{"compound": "LiMg2In2", "space_group": "No. 63", "method": "a learned potential, on slabs that it relaxed and DFT didn't", "⟨γ⟩_Wulff (MLIP-relaxed slabs, not DFT-relaxed) [J/m2]": 0.68, "Wulff area fraction of the main facet family from slabs relaxed with a machine-learning potential but not with DFT [%]": 32, "flatness of the Wulff construction from slabs optimized with a machine-learned interatomic potential and not with DFT": 1.07, "elongation of the Wulff construction from slabs optimized with a machine learning interatomic potential but not with DFT": 1.01, "ECS sphericity from MLFF-relaxed slabs without DFT relaxation": 0.94}
{"compound": "VAlB", "space_group": "No. 63", "system": "face: (0 1 0)", "method": "a learned potential, on slabs that it relaxed and DFT didn't", "⟨γ⟩_Wulff (MLIP-relaxed slabs, not DFT-relaxed) [J/m2]": 2.30, "Wulff area fraction of the main facet family from slabs relaxed with a machine-learning potential but not with DFT [%]": 32, "flatness of the Wulff construction from slabs optimized with a machine-learned interatomic potential and not with DFT": 1.62, "elongation of the Wulff construction from slabs optimized with a machine learning interatomic potential but not with DFT": 1.02, "ECS sphericity from MLFF-relaxed slabs without DFT relaxation": 0.90, "{010} contribution to the surface area of the equilibrium crystal shape (ECS), from slabs optimized with an ML potential rather than DFT [%]": 32}